compound, symmetry, system, method, result
tetragonal WCo3, I4/mmm, -, PBEsol+DMFT, electronic heat capacity coefficient γ 15.596 mJ/(mol K²)
tetragonal TaMoCo4Al2, P4/mmm, -1.5% biaxial strain in the (001) plane, PBEsol+DMFT, electronic heat capacity coefficient γ 65.176 mJ/(mol K²)
hexagonal LaScNi4Ga2, P-6m2, -, r2SCAN, energy above hull 42 meV/atom; cohesive energy 4.55 eV/atom; states at Fermi level 0.53 per eV per atom; unenhanced Sommerfeld coefficient 9.92 mJ/(mol K²); density 7.17 g/cm³
tetragonal La4Ag2O, I4/mmm, -, r2SCAN, energy above hull 49 meV/atom; cohesive energy 4.45 eV/atom; states at Fermi level 0.81 per eV per atom; unenhanced Sommerfeld coefficient 13.37 mJ/(mol K²); density 6.78 g/cm³